DFT results

Within the Boltzmann equation for a metal (on r2SCAN's electron-phonon coupling, with PBEsol's spin-orbit correction), Ac1 In3 (space group P6₃/mmc, #194) (spin-orbit: if heavy) is found to have a r2SCAN electron-phonon resistivity at 300 K, SOC-corrected where applicable of 29.47 μΩ-cm, a phonon-limited resistivity at 300 K along the most conductive direction (r2SCAN, with any spin-orbit correction) of 15.74 μΩ-cm, a ratio of worst-direction to best-direction resistivity in r2SCAN, after any SOC correction of 3.32, an electron mean free path λ at 300 K (r2SCAN, with any SOC correction) of 10.2 nm, a τ_Drude(300 K) of 12.8 fs and a 300 K resistivity of 8-nm-wide square nanowires from r2SCAN, corrected for spin-orbit interaction where applicable of 22.0 μΩ-cm.